derived from the RPA on formation and cohesion (on PBEsol's orbitals) run on intermetallic LiNiSn (space group P6_3/mmc, hexagonal) finished: ΔEf per Li atom (RPA) = -1.07 eV